Computed values

| Compound | Symmetry | Theory | Result |
|---|---|---|---|
| MgAgBr₃ (magnesium silver bromide) | R3̄, #148 | PET-MAD-S 1.6 (machine-learned potential) | volume of the conventional unit cell (hexagonal axes, Z = 6) 825.3 Å³ |
| PrIrGe (praseodymium iridium germanide) | P4/nmm, #129 | DFT (r2SCAN) | volume of the conventional unit cell 128.8 Å³; number of formula units Z 2 |
| GeSi₃O₈ | P4̄, #81 | DFT-PBEsol | volume of the conventional unit cell 182.6 Å³; number of formula units Z 1; volume per atom 15.22 Å³ |
| GeSSe | P3m1 | r2SCAN+D3(BJ) | volume of the conventional unit cell 191.6 Å³; number of formula units Z 3; volume per atom 21.29 Å³ |
| Nb₆IrAu intermetallic | Pm3̄, #200 | hybrid DFT (HSE06) | volume of the conventional unit cell (8 atoms) 137.4 Å³ |
| TaMoRu5Co | I4mm | DFT (r2SCAN) | volume of the conventional unit cell 444.2 Å³; number of formula units Z 4; volume per atom 13.88 Å³ |
| TaAs (tantalum arsenide) | Immm, #71 | optB88-vdW | volume of the conventional unit cell 144.6 Å³; number of atoms in the cell 8 |
| Rb₂VNbO₆ (rubidium vanadium niobium oxide) | Fm3̄m, #225 | PET-OMAD-S (machine-learned potential) | volume of the conventional unit cell (Z = 4) 485.3 Å³ |
| LaPdHTe | P3m1 | DFT-PBE | volume of the conventional unit cell 81.80 Å³; number of formula units Z 1; volume per atom 20.45 Å³ |
| HgO (mercury oxide) | R3m, #160 | DFT (LDA) | volume of the conventional unit cell (hexagonal axes, 18 atoms) 295.4 Å³ |
| Ag₂Te₃ (silver telluride) | Immm, #71 | DFT (r2SCAN) | volume of the conventional unit cell (Z = 2) 288.3 Å³; volume per atom 28.83 Å³ |
| Ga₃AlPAs₃ | P3m1, #156 | SCAN+rVV10 | volume of the conventional unit cell 175.7 Å³; number of atoms in the cell 8; volume per atom 21.96 Å³ |
| Zr₂AsTe₂ | R3̄m, #166 | r2SCAN+rVV10 | volume of the conventional unit cell (hexagonal axes) 392.7 Å³; number of atoms in the cell 15 |
| B2NSb | P-6m2 | DFT (LDA) | volume of the conventional unit cell 57.93 Å³; number of formula units Z 1 |
| Au₃PS₃ | R3c, #161 | DFT-PBEsol | volume of the conventional unit cell (hexagonal axes) 854.5 Å³; number of atoms in the cell 42; volume per atom 20.35 Å³ |
| Fr₃KPt₂BiSb₃ | Pm, #6 | r2SCAN+rVV10 | volume of the conventional unit cell 385.6 Å³; number of formula units Z 1 |